Pb2SrHf2O7 in I4/mmm
functional: PBEsol
lowest zone-center optical phonon frequency (negative if imaginary): -96.38 cm⁻¹
mean high-frequency relative permittivity: 5.988
zero-frequency electronic refractive index (directional average): 2.447
Δn (n_e − n_o): -0.042

Y4Ru2Pd in R-3m
functional: r²SCAN
ε_2^inter(3 eV): 10
ε_2^inter(5 eV): 9.0

(116) TbY2Ni6B6C3 surface in I4/mmm
functional: RPBE
hydrogen adsorption energy calculated with the RPBE functional: -0.55 eV

AlCrSbO6 in P42nm, at a temperature of 600 K
functional: r²SCAN+U
force from third-order IFCs as % of that from second-order IFCs at classical thermal displacements: 18
% of heat-carrying phonon scattering from 4ph processes: 4
percentage of κ_lat carried by phonon coherences: 10

MgxPd1−xF2 (x = 0.25) in P42/mnm, random solid solution
functional: r²SCAN
site-averaged size of the atomic-sphere spin moment on palladium: 1.36 Bohr magnetons
site-averaged size of the atomic-sphere spin moment on fluorine: 0.06 Bohr magnetons

Sc(NH3)Br3 in P-1
functional: r²SCAN+rVV10
energy separation between the two highest valence bands: 0.03 eV

Sb4S3 in R-3m
functional: r²SCAN+rVV10
ε_2^inter(0.5 eV): 16
ε_2^inter(0.75 eV): 7.7
ε_2^inter(1 eV): 11
ε_2^inter(1.25 eV): 9.5
ε_2^inter(1.5 eV): 12
ε_2^inter(2 eV): 19

Pt5Cu in C2/m
functional: r²SCAN+SOC
remark: doubtful: it includes the strain energy of another functional's geometry
formation energy: -0.07 eV atom⁻¹